{"compound": "Y3Mg3Rh2Ag", "space_group": "P-62m", "method": "r²SCAN", "incompressibility [GPa]": 77}